{"compound": "Y₂Rh₅InB₂", "space_group": "P4/mbm", "method": "r2SCAN meta-GGA", "B-site V_zz [×10²¹ V/m²]": -0.42, "B-site field-gradient asymmetry parameter": 0.81, "magnitude of the B quadrupole coupling constant [MHz]": 0.416, "position of the highest-frequency peak in the boron NQR spectrum [MHz]": 0.230}
{"compound": "C16H20BrN", "space_group": "P21", "method": "r²SCAN+rVV10", "N-site V_zz [×10²¹ V/m²]": -8.67, "N-site field-gradient asymmetry parameter": 0.17, "magnitude of the N quadrupole coupling constant [MHz]": 4.28, "position of the highest-frequency peak in the nitrogen NQR spectrum [MHz]": 3.39, "Br-site V_zz [×10²¹ V/m²]": 72.9, "Br-site field-gradient asymmetry parameter": 0.10}